{"formula": "CuMoO4-III", "sg": "P-1", "case": "(100) surface, 13.9 Å film", "xc": "DFT (PBEsol)", "remark": "not the ground state", "electronic density of states near the Fermi level (within about 0.2 eV) [states/eV per atom]": 0.302, "spin polarization near the Fermi level [%]": -36.44, "highest spin moment of any atom [μB]": 0.445}
{"formula": "ordered Mo0.5W0.5SiC2", "sg": "P3m1", "xc": "hybrid DFT (HSE06)", "electronic density of states near the Fermi level (within about 0.2 eV) [states/eV per atom]": 0.258}
{"formula": "Zr2NbC2N", "sg": "P-3m1", "xc": "MS2", "electronic density of states near the Fermi level (within about 0.2 eV) [states/eV per atom]": 0.228}
{"formula": "ordered TiIn0.8Ga0.2", "sg": "P4/mmm", "case": "uniaxial strain ∥ [110]: +1.5%", "xc": "DFT (r2SCAN)", "electronic density of states near the Fermi level (within about 0.2 eV) [states/eV per atom]": 0.726, "strain energy [meV per atom]": 1.458, "stress along the uniaxial loading direction (positive for tension) [GPa]": 1.837}
{"formula": "Rh3Ir", "sg": "P4/mmm", "xc": "hybrid DFT (HSE06)", "electronic density of states near the Fermi level (within about 0.2 eV) [states/eV per atom]": 0.823, "average electron speed at the Fermi level [10⁵ m/s]": 6.523}
{"formula": "FeCuO", "sg": "P4/nmm", "xc": "DFT (PBEsol)", "remark": "not the ground state; doubtful", "electronic density of states near the Fermi level (within about 0.2 eV) [states/eV per atom]": 0.654, "spin polarization near the Fermi level [%]": -34.60}
{"formula": "CrIr3", "sg": "Pm-3m", "case": "+1.5% uniaxial strain along [111]", "xc": "DFT (LDA)", "electronic density of states near the Fermi level (within about 0.2 eV) [states/eV per atom]": 0.743, "average electron speed at the Fermi level [10⁵ m/s]": 5.559, "spin polarization near the Fermi level [%]": 35.04, "highest spin moment of any atom [μB]": 1.356, "strain energy [meV per atom]": 6.403, "stress along the uniaxial loading direction (positive for tension) [GPa]": 10.21}
{"formula": "V2Ta3N5", "sg": "P-6m2", "xc": "DFT (PBEsol)", "electronic density of states near the Fermi level (within about 0.2 eV) [states/eV per atom]": 0.118, "Hill shear modulus [GPa]": 253.7, "aggregate Young's modulus Y (VRH) [GPa]": 614.0, "C11 [GPa]": 655.4, "C12 [GPa]": 202.1, "C13 [GPa]": 150.2}
{"formula": "V2B3", "sg": "Cmcm", "case": "uniaxial strain ∥ [100]: +1%", "xc": "DFT (PBEsol)", "electronic density of states near the Fermi level (within about 0.2 eV) [states/eV per atom]": 0.393, "strain energy [meV per atom]": 1.197, "stress along the uniaxial loading direction (positive for tension) [GPa]": 4.569}
{"formula": "Al4Co2Ir", "sg": "R-3m", "case": "(0001) face, slab thickness = 19.4 Å", "xc": "DFT (PBEsol)", "electronic density of states near the Fermi level (within about 0.2 eV) [states/eV per atom]": 0.591}
{"formula": "Mg3IrAu2", "sg": "P4/mmm", "xc": "DFT (LDA)", "electronic density of states near the Fermi level (within about 0.2 eV) [states/eV per atom]": 0.297}
{"formula": "Cu2PS4", "sg": "I-42m", "case": "(101) surface, 13.8 Å film", "xc": "PBEsol+D3(BJ)", "electronic density of states near the Fermi level (within about 0.2 eV) [states/eV per atom]": 0.886}
{"formula": "BaLaCu2Sb2", "sg": "P-3m1", "xc": "hybrid DFT (HSE06)", "electronic density of states near the Fermi level (within about 0.2 eV) [states/eV per atom]": 0.457}
{"formula": "PdIrTa6", "sg": "I4/mmm", "xc": "HSE12s", "electronic density of states near the Fermi level (within about 0.2 eV) [states/eV per atom]": 0.731}
{"formula": "Ni6In2N", "sg": "Fm-3m", "xc": "HISS", "remark": "doubtful: the average over energy may be far from the value at the Fermi level itself, and can even change the other way", "electronic density of states near the Fermi level (within about 0.2 eV) [states/eV per atom]": 0.209}
{"formula": "Sn3Te", "sg": "P4/mmm", "xc": "WC", "remark": "doubtful", "electronic density of states near the Fermi level (within about 0.2 eV) [states/eV per atom]": 0.504, "average electron speed at the Fermi level [10⁵ m/s]": 7.711}